Calculated properties

We ran r2SCAN on tetragonal Ca2Cu3Ga4Si (space group P-4m2) and found that its width of hyperbolic range is 0.00 eV and its mean interband ε2 from 800 to 2500 nm is 35. We ran r2SCAN on monoclinic Zr4Pd3Pt (space group Pm) and found that its width of hyperbolic range is 0.00 eV and its mean interband ε2 from 800 to 2500 nm is 37. When monoclinic Ag3Zn3Ga2 (space group C2/m) is calculated with r2SCAN, the width of hyperbolic range is 0.00 eV and the mean interband ε2 from 800 to 2500 nm is 73. We ran r²SCAN+rVV10 on rhombohedral AuSb3 (space group R-3m) and found that its width of hyperbolic range is 0.00 eV and its mean interband ε2 from 800 to 2500 nm is 66. When tetragonal CaPt2In7 (space group I4/mmm) is calculated with r2SCAN, the width of hyperbolic range is 0.00 eV and the mean interband ε2 from 800 to 2500 nm is 43. We ran r2SCAN on trigonal SrMg2Au2In (space group P-3m1) and found that its width of hyperbolic range is 0.00 eV and its mean interband ε2 from 800 to 2500 nm is 36. When orthorhombic Y3Pd4Si4 (space group Immm) is calculated with r2SCAN, the width of hyperbolic range is 0.00 eV and the mean interband ε2 from 800 to 2500 nm is 36. We ran r2SCAN on monoclinic HfAu4In (space group C2/m) and found that its width of hyperbolic range is 0.00 eV and its mean interband ε2 from 800 to 2500 nm is 37. When Ta2Nb5Ni6 (space group R-3m) is calculated with r2SCAN, the width of hyperbolic range is 0.00 eV and the mean interband ε2 from 800 to 2500 nm is 69. We ran r2SCAN on orthorhombic Sc2ZrO (space group Cmmm) and found that its width of hyperbolic range is 0.00 eV and its mean interband ε2 from 800 to 2500 nm is 33. We ran r2SCAN on YZr5 (space group Cm) and found that its width of hyperbolic range is 0.00 eV and its mean interband ε2 from 800 to 2500 nm is 48. We ran r2SCAN on monoclinic Zr2CuAl2 (space group C2/m) and found that its width of hyperbolic range is 0.00 eV and its mean interband ε2 from 800 to 2500 nm is 37. When Pd2Ge (space group I4/mmm) is calculated with r2SCAN, the width of hyperbolic range is 0.00 eV and the mean interband ε2 from 800 to 2500 nm is 18. We ran r2SCAN on ScAuZn (space group P-62m) and found that its width of hyperbolic range is 0.00 eV and its mean interband ε2 from 800 to 2500 nm is 33. When tetragonal SrRhIrSn2 (space group P4/nmm) is calculated with r2SCAN, the width of hyperbolic range is 0.00 eV and the mean interband ε2 from 800 to 2500 nm is 39. We ran r2SCAN on orthorhombic MgRh3B (space group Amm2) and found that its width of hyperbolic range is 0.00 eV and its mean interband ε2 from 800 to 2500 nm is 38. We ran r²SCAN+rVV10 on trigonal Hg2UF6 (space group P-31m) and found that its width of hyperbolic range is 1.30 eV and its mean interband ε2 from 800 to 2500 nm is 0.01. We ran r2SCAN on tetragonal Sr2Ni4GeP3 (space group P-4m2) and found that its width of hyperbolic range is 0.00 eV and its mean interband ε2 from 800 to 2500 nm is 26. We ran r2SCAN on Rb3Be2F8 (space group R-3m) and found that its width of hyperbolic range is 0.00 eV and its mean interband ε2 from 800 to 2500 nm is 0.79. We ran r2SCAN on monoclinic Zn3Ga2Sn (space group C2/m) and found that its width of hyperbolic range is 0.00 eV and its mean interband ε2 from 800 to 2500 nm is 85. We ran r2SCAN on CaPdCd2 (space group Pnma) and found that its width of hyperbolic range is 0.00 eV and its mean interband ε2 from 800 to 2500 nm is 37. When monoclinic La6Se5S (space group C2/m) is calculated with r²SCAN+rVV10, the width of hyperbolic range is 0.00 eV and the mean interband ε2 from 800 to 2500 nm is 8.4. When hexagonal Zr5Al3P (space group P63/mcm) is calculated with r2SCAN, the width of hyperbolic range is 0.00 eV and the mean interband ε2 from 800 to 2500 nm is 32. When tetragonal Ti2TaAu (space group P4/mmm) is calculated with r2SCAN, the width of hyperbolic range is 0.00 eV and the mean interband ε2 from 800 to 2500 nm is 36. When tetragonal Sc4CuAg3 (space group P4/mmm) is calculated with r2SCAN, the width of hyperbolic range is 0.00 eV and the mean interband ε2 from 800 to 2500 nm is 18. When hexagonal BaCu2Ga3 (space group P6/mmm) is calculated with r2SCAN, the width of hyperbolic range is 0.00 eV and the mean interband ε2 from 800 to 2500 nm is 33. When orthorhombic Ir2In2Ga (space group Immm) is calculated with r2SCAN, the width of hyperbolic range is 0.00 eV and the mean interband ε2 from 800 to 2500 nm is 39. We ran r²SCAN+rVV10 on tetragonal Y5BTe4 (space group I4) and found that its width of hyperbolic range is 0.00 eV and its mean interband ε2 from 800 to 2500 nm is 3.6. We ran r²SCAN+U+rVV10 on tetragonal Rb2AgCuBr4Cl2 (space group I4/mmm) and found that its width of hyperbolic range is 0.34 eV and its mean interband ε2 from 800 to 2500 nm is 12. When orthorhombic Mg5Pd6Al (space group Immm) is calculated with r2SCAN, the width of hyperbolic range is 0.00 eV and the mean interband ε2 from 800 to 2500 nm is 11. When Ca5PdGa2 (space group I4/mcm) is calculated with r2SCAN, the width of hyperbolic range is 0.00 eV and the mean interband ε2 from 800 to 2500 nm is 33. When tetragonal Ca2Au5Sn (space group I4mm) is calculated with r2SCAN, the width of hyperbolic range is 0.00 eV and the mean interband ε2 from 800 to 2500 nm is 35.